Task: estimate the r2SCAN result for Ba3Rh2IrO9 (space group No. 166).
Answer: field gradient Vzz (Rh) 10.4 ×10²¹ V/m² and field gradient's asymmetry (Rh) 0.00

Q: What does r2SCAN give for CaZn4 (space group No. 63)?
A: The field gradient Vzz (Ca) is -0.77 ×10²¹ V/m², the field gradient's asymmetry (Ca) is 0.11, the quadrupole coupling size (Ca) is 0.758 MHz and the highest NQR line (Ca) is 0.162 MHz.

Q: What does r2SCAN give for SrRhAs2 (space group Cmcm)?
A: The field gradient Vzz (Sr) is -0.83 ×10²¹ V/m², the field gradient's asymmetry (Sr) is 0.31, the quadrupole coupling size (Sr) is 6.09 MHz, the highest NQR line (Sr) is 1.01 MHz, the field gradient Vzz (Rh) is -4.59 ×10²¹ V/m² and the field gradient's asymmetry (Rh) is 0.51.

Task: estimate the r2SCAN+U+rVV10 result for KTlFe2I8 (space group No. 12).
Answer: field gradient Vzz (K) 0.51 ×10²¹ V/m², field gradient's asymmetry (K) 0.45, quadrupole coupling size (K) 0.744 MHz, highest NQR line (K) 0.384 MHz, field gradient Vzz (Tl) 12.8 ×10²¹ V/m² and field gradient's asymmetry (Tl) 0.52

Task: estimate the r2SCAN result for Ca4NiZn3 (space group Pmm2).
Answer: field gradient Vzz (Ni) 1.65 ×10²¹ V/m², field gradient's asymmetry (Ni) 0.60, quadrupole coupling size (Ni) 6.45 MHz and highest NQR line (Ni) 3.41 MHz

Q: What does r2SCAN give for NbRhPtZn (space group No. 119)?
A: The field gradient Vzz (Zn) is 0.88 ×10²¹ V/m², the field gradient's asymmetry (Zn) is 0.00, the quadrupole coupling size (Zn) is 2.58 MHz and the highest NQR line (Zn) is 0.774 MHz.

Task: estimate the r2SCAN+rVV10 result for NaTl2GaI4 (space group No. 10).
Answer: field gradient Vzz (Na) 0.08 ×10²¹ V/m², field gradient's asymmetry (Na) 0.13, quadrupole coupling size (Na) 0.200 MHz, highest NQR line (Na) 0.100 MHz, field gradient Vzz (Ga) 0.28 ×10²¹ V/m² and field gradient's asymmetry (Ga) 0.17

Task: estimate the r2SCAN result for Li4ThSe4 (space group No. 12).
Answer: field gradient Vzz (Th) -10.5 ×10²¹ V/m², field gradient's asymmetry (Th) 0.88, quadrupole coupling size (Th) 787 MHz and highest NQR line (Th) 212 MHz